Calculated properties

When TlCuHgTe2 [#62] is calculated with r2SCAN+rVV10, the ΔHf is -0.15 eV/atom.